DFT results

HSE06+D3 run on GeHF3 (space group P63), at 8 GPa (remark: doubtful: two programs disagree under rVV10) finished: average electron effective mass = 2.82 mₑ
r2SCAN meta-GGA run on SmScGe (space group I4/mmm) finished: worst-axis resistivity scaling figure of merit ρ0 × λ = 71.0 ×10⁻¹⁶ Ω m², current spin polarization = 67 %
r2SCAN meta-GGA run on Y₄Si₇ (space group C2/m, no. 12) finished: Si–Si nearest-neighbor distance = 2.33 Å, closest Y–Si contact distance = 2.94 Å
r2SCAN meta-GGA run on Ag₂ZrHf (space group P4mm, no. 99) finished: stiffness matrix element C11 = 166 GPa, stiffness matrix element C12 = 97.2 GPa, stiffness matrix element C13 = 102 GPa, stiffness matrix element C33 = 158 GPa, stiffness matrix element C44 = 75.1 GPa, stiffness matrix element C66 = 75.3 GPa
r2SCAN with spin–orbit coupling run on Al₂GaAs₃ (space group Cc, no. 9), conduction electrons finished: (S²σ/τ)_max at T = 300 K = 15 ×10¹⁰ W/(m K² s), (S²σ/τ)_max at T = 600 K = 49 ×10¹⁰ W/(m K² s), (S²σ/τ)_max at T = 900 K = 92 ×10¹⁰ W/(m K² s)
r2SCAN+rVV10 run on K₂SeBr₆ (space group P4/mnc, no. 128), excess electron self-trapped as a small polaron finished: stabilisation energy of the self-trapped state = 0.50 eV, energy level below the conduction band minimum = 1.49 eV, energy cost of the lattice distortion = 0.99 eV
r2SCAN meta-GGA run on In₂Co₄SrGe₄ (space group I4̄2m, no. 121) finished: m* of holes parallel to the (001) plane = 1.5 mₑ, m*h,∥c = 0.61 mₑ
r2SCAN meta-GGA run on AlAg₂Sr (space group P6₃/mmc, no. 194) finished: 4d orbital population per Ag atom (occupied states) = 9.8, centroid of the occupied Ag 4d PDOS (EF = 0) = -5.30 eV, 3p orbital population per Al atom (occupied states) = 3.0, centroid of the occupied Al 3p PDOS (EF = 0) = -2.19 eV